HSE06 gives W substituting for Zr in Sc3Zr3FeBi2 [P-62m] (16.7% W) (remark: doubtful: the cells may differ in a second way, such as a distortion that only some of them made, so their differences needn't come from the stated change) a density of states within about 0.4 eV of the Fermi level of 0.555 states/eV per atom.

HSE06 predicts that Cd substituting for Mg in Mg2Rh2Al [P4/mbm] (1 in 12) has a density of states within about 0.4 eV of the Fermi level of 0.204 states/eV per atom.

PBEsol gives Ga3SiSn4Bi4 [Cm] a density of states within about 0.4 eV of the Fermi level of 0.506 states/eV per atom, a highest zone-centre vibration of the computed cell of 162.1 cm⁻¹ and an energy of mixing from GaSnBi and SiSnBi in the I4mm structure of 3.431 meV/atom.

HSEsol predicts that Nb$_{2}$F$_{5}$ [Im$\bar{3}$m] (remark: doubtful: the average over energy may be far from the value at the Fermi level itself, and can even change the other way) has a density of states within about 0.4 eV of the Fermi level of 0.134 states/eV per atom.

r2SCAN gives Ta$_{2}$SnSi$_{3}$C$_{6}$ [P1] a density of states within about 0.4 eV of the Fermi level of 0.236 states/eV per atom.

MS2 predicts that V6CrMo3 [Amm2] has a density of states within about 0.4 eV of the Fermi level of 1.104 states/eV per atom.

PBEsol gives a neutral missing Pt atom (V$_{Pt}$) in PtAg$_{7}$ [Fm$\bar{3}$m] (32 atoms per supercell) a density of states within about 0.4 eV of the Fermi level of 0.274 states/eV per atom.

PBEsol predicts that a neutral Fe vacancy (next to 4 Co and 4 Fe) in Fe4Co3 [I4/mmm] (35-atom cell) has a density of states within about 0.4 eV of the Fermi level of 0.742 states/eV per atom, a spin polarisation near the Fermi level of -48.78 %, a net spin moment of the cell of 76.1 μB and a largest spin moment on one atom of 2.776 μB.

OFR2 predicts that Ge$_{4}$S$_{5}$Se$_{3}$ [Pm] (in the unit cell of Pt$_{4}$S$_{5}$Se$_{3}$) has a density of states within about 0.4 eV of the Fermi level of 0.191 states/eV per atom.

HISS predicts that Sc$_{2}$ZrNiCu$_{2}$Ga$_{3}$ [Cm] has a density of states within about 0.4 eV of the Fermi level of 0.313 states/eV per atom.

MS-B86bl gives Sn on the Si site (Sn$_{Si}$) in pentatitanium trisilicide [P6$_{3}$/mcm] (substitution level 1/12) a density of states within about 0.4 eV of the Fermi level of 0.669 states/eV per atom.

LDA gives a neutral missing Co atom (V$_{Co}$) in SrCoSi [P4/nmm] (24 atoms per supercell) a density of states within about 0.4 eV of the Fermi level of 0.709 states/eV per atom.

vdW-DF2 gives Se on the Cl site (Se$_{Cl}$) in rubidium hexachlorotechnetate [Fm$\bar{3}$m] (substitution level 1/24) a density of states within about 0.4 eV of the Fermi level of 0.787 states/eV per atom.

OFR2 predicts that Nb$_{2}$Au [P$\bar{1}$] has a density of states within about 0.4 eV of the Fermi level of 0.905 states/eV per atom.

OFR2 predicts that a neutral N self-interstitial (N$_{i}$) in MgZr$_{3}$N [Cmcm] (30 atoms per supercell) has a density of states within about 0.4 eV of the Fermi level of 0.614 states/eV per atom.

OFR2 predicts that Ge$_{3}$As$_{4}$ [Fd$\bar{3}$m] has a density of states within about 0.4 eV of the Fermi level of 0.532 states/eV per atom.